Computed values

With DFT (r2SCAN), we obtain for NiIrPt6 [I4/mmm] a modulus of the Ni atomic spin moment with SO coupling of 1.07 Bohr magnetons, a modulus of the Ir atomic spin moment with SO coupling of 0.39 Bohr magnetons, a modulus of the Pt atomic spin moment with SO coupling of 0.15 Bohr magnetons and a total spin magnetization with SOC of 2.25 μB per formula unit.
With DFT (r2SCAN), we obtain for NiIr₂Cu intermetallic [P4mm, tetragonal] a real permittivity ε′ at 633 nm of -22 and an imaginary permittivity ε″ at 633 nm of 34.
With DFT (PBEsol), we obtain for Cd₅SSe₃Te [R3m, rhombohedral] a frequency of the lowest Γ-point optical mode (negative values denote imaginary frequencies) of 21.74 1/cm.
With DFT (r2SCAN), we obtain for a (100) slab of CuLa₅O₇S₅Ti₂ [Pnma, orthorhombic] (S-terminated, with O beneath) a calculated electronic band gap of the surface of 0.87 eV.
With r²SCAN+rVV10, we obtain for monolayer WS₂ stacked on monolayer PtSTe an interlayer adhesion energy of 16.1 meV/Å², an interlayer distance of 3.63 Å and an interface dipole of 0.0961 eV.
With r²SCAN+rVV10, we obtain for lead protactinium chloride (Pb₂PaCl₈) [C2/m, monoclinic] an average volume per atom of 30.8 A^3/atom.
Calculations on barium bismuth oxide (Ba₃BiO) [Pm3̄m, cubic] with DFT (r2SCAN) yield a transition temperature T_c calculated with μ* set to 0.10 of 0.44 K and a transition temperature T_c calculated with μ* set to 0.16 of 0.00 K.
Calculations on titanium selenide (TiSe₃) [P2₁/m, monoclinic] with r²SCAN+rVV10 yield an average volume of titanium atoms by Bader partitioning of 9.7 Å³ and an average volume of selenium atoms by Bader partitioning of 25.8 Å³.
With DFT (r2SCAN), we obtain for BBe₂CsF₂O₃ [R32, rhombohedral] a single-crystal elastic constant C11 of 206 GPa, a single-crystal elastic constant C12 of 59.0 GPa, a single-crystal elastic constant C13 of 26.9 GPa, a single-crystal elastic constant C33 of 44.8 GPa, a single-crystal elastic constant C44 of 21.1 GPa and a single-crystal elastic constant C14 of 10.4 GPa.
Calculations on mobile holes (h⁺) in HfAuGa intermetallic [P6̄m2, hexagonal] with r²SCAN with spin–orbit coupling (remark: The undoped crystal's own electrons and holes change the coefficient by 10 μV/K or more up to 10²¹ per cm³ at 300 K, up to 10²¹ at 600 K and up to 10²¹ at 900 K, and the second set's often at heavier doping and lower temperature too. Those values, of which some even have their sign reversed, hang on the overlap, and on giving electrons and holes the same relaxation time. HSE06 gives these bands no gap) yield a thermopower at room temperature for a doping level of 1e+18 cm⁻³ of -16 uV/K, a thermopower at room temperature for a doping level of 1e+19 cm⁻³ of -16 uV/K, a thermopower at room temperature for a doping level of 1e+20 cm⁻³ of -16 uV/K and a thermopower at room temperature for a doping level of 1e+21 cm⁻³ of -3 uV/K.
With DFT (r2SCAN), we obtain for barium zinc rhodium oxide (Ba₂ZnRhO₆) [Fm3̄m, cubic] (at 300 K) a 50% thermal conductivity accumulation frequency of 79 1/cm and a 90% thermal conductivity accumulation frequency of 274 1/cm.
Calculations on cadmium titanium tin oxide (Cd₂TiSn₂O₈) [C2/m, monoclinic] with DFT (r2SCAN) yield a mass per unit volume of 6.23 g/cm³, a decomposition energy (negative if stable) of 78 meV per atom and an energy of cohesion of 4.74 eV/atom.
With HSE06 with spin–orbit coupling, we obtain for mobile holes (h⁺) in bismuth magnesium oxide (BiMgO₃) [P2₁/c, monoclinic] a thermopower at 600 K for a doping level of 1e+18 cm⁻³ of 732 uV/K, a thermopower at 600 K for a doping level of 1e+19 cm⁻³ of 534 uV/K, a thermopower at 600 K for a doping level of 1e+20 cm⁻³ of 336 uV/K and a thermopower at 600 K for a doping level of 1e+21 cm⁻³ of 146 uV/K.
With r²SCAN+rVV10, we obtain for Rb2(C6HO4Cl2)2(C6H2O4Cl2)·6H2O [P-1] a per-atom electron population of the occupied O(2p) states of 4.7, a band center ε_2p − E_VBM of occupied O states of -4.49 eV, a per-atom electron population of the occupied Cl(3p) states of 5.0 and a band center ε_3p − E_VBM of occupied Cl states of -3.65 eV.
With DFT (r2SCAN), we obtain for Sc₈Cu₂Al intermetallic [C2/m, monoclinic] an avg. Bader charge (Cu) of -1.65 e and an avg. Bader charge (Al) of -2.32 e.
With r²SCAN with spin–orbit coupling, we obtain for holes in LiCuO [I4/mmm] (remark: The undoped crystal's own electrons and holes change the coefficient by 10 μV/K or more up to 10¹⁸ per cm³ at 900 K, and the second set's often at heavier doping and lower temperature too. Those values hang on the gap, and on giving electrons and holes the same relaxation time. r2SCAN usually makes a gap too narrow. HSE06 gives these bands a gap of 2.29 eV) a thermopower at 600 K for a doping level of 1e+18 cm⁻³ of 731 uV/K, a thermopower at 600 K for a doping level of 1e+19 cm⁻³ of 533 uV/K, a thermopower at 600 K for a doping level of 1e+20 cm⁻³ of 337 uV/K and a thermopower at 600 K for a doping level of 1e+21 cm⁻³ of 160 uV/K.